DFT results

Y2MgO2Se2 (R-3m), (01-15) surface by r2SCAN+rVV10 => surface ionization potential 5.24 eV
half-Heusler YAuSn, (110) face, YAuSn termination above YAuSn, from the bulk band edges by r²SCAN => surface ionization potential 3.98 eV
BaAgSeF (P4/nmm, No. 129), (102) face, AgF termination above Se, from the bulk band edges by r²SCAN => surface ionization potential 4.23 eV
CuFe2InSe4 (I-42m), (112) surface, ending in CuFe2In over Se, from the bulk band edges by r²SCAN => surface ionization potential 4.21 eV
Mg₃Se₂Te (Cc, No. 9), (010) face, 6.5 Å thin film by r2SCAN+rVV10 => surface ionization potential 6.04 eV